Simulation summary

NdCoAsO (P4/nmm) was studied in DFT (r2SCAN), where its volume of the unit cell equals 132.4 Å³, its number of formula units Z equals 2 and its volume per atom equals 16.55 Å³. Within DFT (PBE), VNbO$_4$ (Cmmm) is found to have a unit cell volume (12 atoms) of 133.8 Å³. ordered Sn$_{0.75}$Si$_{0.25}$C (P$\bar{4}$3m) was studied in DFT (PBE), where its unit cell volume (8 atoms) equals 117.8 Å³ and its volume per atom equals 14.72 Å³. Within DFT (r2SCAN), Sr$_2$CoO$_4$ (I4/mmm) is found to have a unit cell volume (Z = 2) of 177.4 Å³. CsLi$_2$I$_3$ (P$\bar{4}$m2) was studied in r2SCAN+rVV10, where its volume of the conventional unit cell (Z = 1) equals 221.2 Å³. KInCu$_2$O$_4$ (Amm2) was studied in DFT (PBEsol), where its unit cell volume (Z = 2) equals 205.1 Å³. Within PET-OMAD-S (machine-learned potential), Sc$_2$InC MAX phase is found to have a cell volume (8 atoms) of 144.5 Å³. Ti$_6$PtAl$_2$ (P$\bar{6}$2m) was studied in PET-OMAD-S (machine-learned potential), where its unit cell volume (9 atoms) equals 147.9 Å³. Within DFT (PBEsol), TiTaW4 (F-43m) is found to have a unit cell volume (Z = 4) of 406.6 Å³. Within DFT (r2SCAN), half-Heusler ScNiSb (F$\bar{4}$3m) is found to have a cell volume V (Z = 4) of 224.4 Å³. MoSi2-type Au$_2$Al (I4/mmm) was studied in EAM (force field), where its volume of the conventional unit cell (6 atoms) equals 104.2 Å³ and its volume per atom equals 17.37 Å³. Within MACE-MPA-0 (machine-learned potential), MnNi$_{14}$Sn (P4/mmm) is found to have a volume of the unit cell of 184.8 Å³ and a number of atoms in the cell of 16.